DFT results

When rhombohedral Al12Pt6Ca (R-3m, #166) is calculated with r2SCAN, the resistivity times mean free path along worst axis is 73.7 ×10⁻¹⁶ Ω m². We ran r2SCAN on a tetragonal Rh5Sc3B2(110) slab (P4/mbm, #127) (terminated by a half layer of Sc over ScRh2) and found that its work function is 3.51 eV.